[r2SCAN+rVV10] K2HgPt(CN)6·2H2O [P2_1/c]: density of states effective mass for electrons = 1.7 m_0, Nc at room temperature = 5.6e+19 cm⁻³, splitting between the lowest and second-lowest conduction bands = 0.34 eV, hole mass = 1.2 m_0, hole density-of-states effective mass = 2.7 m_0, effective density of states at the valence band edge at room temperature = 1.1e+20 cm⁻³
[r2SCAN meta-GGA] Na2NpS3 [C2/m]: density of states effective mass for electrons = 14 m_0, Nc at room temperature = 1.3e+21 cm⁻³, gap to the next-higher conduction band in the same spin channel = 0.03 eV, hole mass = 14 m_0, hole density-of-states effective mass = 15 m_0, effective density of states at the valence band edge at room temperature = 1.5e+21 cm⁻³
[r2SCAN meta-GGA] CaAl2O4 [P21/c]: density of states effective mass for electrons = 0.43 m_0, Nc at room temperature = 7.2e+18 cm⁻³, splitting between the lowest and second-lowest conduction bands = 1.50 eV, hole mass = 42 m_0, hole density-of-states effective mass = 23 m_0, effective density of states at the valence band edge at room temperature = 2.7e+21 cm⁻³
[r2SCAN+rVV10] Tl2YBiS4 [P2/m]: density of states effective mass for electrons = 0.30 m_0, Nc at room temperature = 4.1e+18 cm⁻³, splitting between the lowest and second-lowest conduction bands = 0.40 eV, hole mass = 0.47 m_0, hole density-of-states effective mass = 0.48 m_0, effective density of states at the valence band edge at room temperature = 8.4e+18 cm⁻³
[r2SCAN meta-GGA] TlGaP2S7 [C2]: density of states effective mass for electrons = 1.3 m_0, Nc at room temperature = 3.9e+19 cm⁻³, splitting between the lowest and second-lowest conduction bands = 0.70 eV, hole mass = 1.6 m_0, hole density-of-states effective mass = 2.5 m_0, effective density of states at the valence band edge at room temperature = 9.8e+19 cm⁻³
[r2SCAN+U] NiTiF6 [R-3]: density of states effective mass for electrons = 30 m_0, Nc at room temperature = 4.2e+21 cm⁻³, gap to the next-higher conduction band in the same spin channel = 0.00 eV, hole mass = 15 m_0, hole density-of-states effective mass = 17 m_0, effective density of states at the valence band edge at room temperature = 1.7e+21 cm⁻³
[r2SCAN+U] Cs2V2O5 [C2/m]: density of states effective mass for electrons = 9.5 m_0, Nc at room temperature = 7.3e+20 cm⁻³, gap to the next-higher conduction band in the same spin channel = 0.01 eV, hole mass = 8.6 m_0, hole density-of-states effective mass = 8.1 m_0, effective density of states at the valence band edge at room temperature = 5.8e+20 cm⁻³
[r2SCAN+U] K3V2Br2F5 [I4/mmm]: density of states effective mass for electrons = 1.6 m_0, Nc at room temperature = 5e+19 cm⁻³, gap to the next-higher conduction band in the same spin channel = 0.13 eV, hole mass = 36 m_0, hole density-of-states effective mass = 37 m_0, effective density of states at the valence band edge at room temperature = 5.7e+21 cm⁻³
[r2SCAN+rVV10] Rb2SnBr2Cl4 [I4/mmm]: density of states effective mass for electrons = 0.43 m_0, Nc at room temperature = 7.2e+18 cm⁻³, splitting between the lowest and second-lowest conduction bands = 3.58 eV, hole mass = 1.6 m_0, hole density-of-states effective mass = 4.3 m_0, effective density of states at the valence band edge at room temperature = 2.2e+20 cm⁻³
[r2SCAN meta-GGA] AgAsS2 [R-3]: density of states effective mass for electrons = 6.0 m_0, Nc at room temperature = 3.7e+20 cm⁻³, splitting between the lowest and second-lowest conduction bands = 0.28 eV, hole mass = 1.9 m_0, hole density-of-states effective mass = 7.7 m_0, effective density of states at the valence band edge at room temperature = 5.3e+20 cm⁻³
[r2SCAN meta-GGA] Pr2HfS5 [Pnma]: density of states effective mass for electrons = 0.61 m_0, Nc at room temperature = 1.2e+19 cm⁻³, splitting between the lowest and second-lowest conduction bands = 0.53 eV, hole mass = 0.67 m_0, hole density-of-states effective mass = 0.66 m_0, effective density of states at the valence band edge at room temperature = 1.4e+19 cm⁻³
[r2SCAN+rVV10] K3HPo [Pm-3m]: density of states effective mass for electrons = 0.46 m_0, Nc at room temperature = 8e+18 cm⁻³, splitting between the lowest and second-lowest conduction bands = 0.52 eV, hole mass = 1.3 m_0, hole density-of-states effective mass = 4.5 m_0, effective density of states at the valence band edge at room temperature = 2.4e+20 cm⁻³
[r2SCAN meta-GGA] NaBeSb [P6_3/mmc]: density of states effective mass for electrons = 2.1 m_0, Nc at room temperature = 7.5e+19 cm⁻³, splitting between the lowest and second-lowest conduction bands = 0.41 eV, hole mass = 0.42 m_0, hole density-of-states effective mass = 1.1 m_0, effective density of states at the valence band edge at room temperature = 3e+19 cm⁻³
[r2SCAN+rVV10] C8N2F4 [P2_12_12_1]: density of states effective mass for electrons = 8.2 m_0, Nc at room temperature = 5.9e+20 cm⁻³, splitting between the lowest and second-lowest conduction bands = 0.00 eV, hole mass = 5.1 m_0, hole density-of-states effective mass = 8.9 m_0, effective density of states at the valence band edge at room temperature = 6.6e+20 cm⁻³
[r2SCAN meta-GGA] Na3Ba2B6O12F [P6_3/m]: density of states effective mass for electrons = 0.55 m_0, Nc at room temperature = 1e+19 cm⁻³, splitting between the lowest and second-lowest conduction bands = 1.06 eV, hole mass = 2.7 m_0, hole density-of-states effective mass = 5.8 m_0, effective density of states at the valence band edge at room temperature = 3.5e+20 cm⁻³
[r2SCAN+rVV10] C26H18Br2Cl2CuN4O6S2 [P-1]: density of states effective mass for electrons = 6.2 m_0, Nc at room temperature = 3.8e+20 cm⁻³, gap to the next-higher conduction band in the same spin channel = 0.57 eV, energy of the opposite-spin conduction band minimum above the CBM = 0.64 eV, hole mass = 4.7 m_0, hole density-of-states effective mass = 5.6 m_0
[r2SCAN meta-GGA] Ag6OsF12 [R-3]: density of states effective mass for electrons = 13 m_0, Nc at room temperature = 1.2e+21 cm⁻³, gap to the next-higher conduction band in the same spin channel = 0.53 eV, hole mass = 27 m_0, hole density-of-states effective mass = 20 m_0, effective density of states at the valence band edge at room temperature = 2.3e+21 cm⁻³
[r2SCAN meta-GGA] K2SrZn2H8 [R-3m]: density of states effective mass for electrons = 1.5 m_0, Nc at room temperature = 4.5e+19 cm⁻³, splitting between the lowest and second-lowest conduction bands = 0.00 eV, hole mass = 2.0 m_0, hole density-of-states effective mass = 9.6 m_0, effective density of states at the valence band edge at room temperature = 7.4e+20 cm⁻³
[r2SCAN+rVV10] Ag2MoO2F4 [C2/m]: density of states effective mass for electrons = 7.1 m_0, Nc at room temperature = 4.8e+20 cm⁻³, splitting between the lowest and second-lowest conduction bands = 1.30 eV, hole mass = 1.5 m_0, hole density-of-states effective mass = 5.1 m_0, effective density of states at the valence band edge at room temperature = 2.9e+20 cm⁻³
[r2SCAN+U] SrFeCr2O8 [C2/m]: density of states effective mass for electrons = 4.1 m_0, Nc at room temperature = 2.1e+20 cm⁻³, gap to the next-higher conduction band in the same spin channel = 0.13 eV, energy of the opposite-spin conduction band minimum above the CBM = 0.12 eV, hole mass = 6.8 m_0, hole density-of-states effective mass = 9.2 m_0
[r2SCAN+rVV10] AgInTeSe [I212121]: density of states effective mass for electrons = 0.067 m_0, Nc at room temperature = 4.3e+17 cm⁻³, splitting between the lowest and second-lowest conduction bands = 1.97 eV, hole mass = 0.62 m_0, hole density-of-states effective mass = 0.84 m_0, effective density of states at the valence band edge at room temperature = 1.9e+19 cm⁻³
[r2SCAN meta-GGA] CaTi2O5 [Pbam]: density of states effective mass for electrons = 3.7 m_0, Nc at room temperature = 1.8e+20 cm⁻³, splitting between the lowest and second-lowest conduction bands = 0.00 eV, hole mass = 2.7 m_0, hole density-of-states effective mass = 8.4 m_0, effective density of states at the valence band edge at room temperature = 6.1e+20 cm⁻³
[r2SCAN+U] CsFePO4·6H2O [P1]: density of states effective mass for electrons = 0.33 m_0, Nc at room temperature = 4.7e+18 cm⁻³, gap to the next-higher conduction band in the same spin channel = 0.22 eV, energy of the opposite-spin conduction band minimum above the CBM = 0.08 eV, hole density-of-states effective mass = 23 m_0, effective density of states at the valence band edge at room temperature = 2.8e+21 cm⁻³
[r2SCAN meta-GGA] LiZrIrPb [F-43m]: density of states effective mass for electrons = 3.8 m_0, Nc at room temperature = 1.9e+20 cm⁻³, splitting between the lowest and second-lowest conduction bands = 0.15 eV, hole mass = 0.72 m_0, hole density-of-states effective mass = 3.1 m_0, effective density of states at the valence band edge at room temperature = 1.4e+20 cm⁻³